Sc₂Rh₆P [Fm-3m] by DFT (r2SCAN) => unit cell volume (36 atoms) 547.2 Å³
HfMoC [P3m1] by revPBE => unit cell volume 43.20 Å³, number of atoms in the cell 3, volume per atom 14.40 Å³
PbZrNSb [P3m1] by PET-OMAD-S (machine-learned potential) => unit cell volume 93.02 Å³, number of formula units Z 1
HfCuGa [P-62m] by AM05 => unit cell volume 139.3 Å³, number of formula units Z 3
Sr₃SbAs [R-3] by DFT (r2SCAN) => unit cell volume (hexagonal axes, 30 atoms) 1220 Å³
ScZn₂ [P-62m] by hybrid DFT (HSE06) => unit cell volume (Z = 3) 157.6 Å³
InGaO3 [R32] by PET-OMat-S (machine-learned potential) => unit cell volume (hexagonal axes, 30 atoms) 349.3 Å³
Sc₂InYN₄ [P2/m] by PET-OMat-S (machine-learned potential) => unit cell volume 101.7 Å³, number of atoms in the cell 8, volume per atom 12.71 Å³